Nb₃Ag₂ [I4/mmm, no. 139] by hybrid DFT (HSE06) -> cell volume V (Z = 2) 176.4 Å³
orthorhombic NiGe by DFT (PBE) -> cell volume V (8 atoms) 110.6 Å³
MgCd₄Hg₃S₈ [P3m1, no. 156] by PET-MAD-S 1.6+D3(BJ) (machine-learned potential) -> cell volume V 399.0 Å³, number of formula units Z 1
K₄Au₄SnPb [C2, no. 5] by PET-MAD-S 1.6 (machine-learned potential) -> cell volume V (20 atoms) 602.1 Å³, volume per atom 30.10 Å³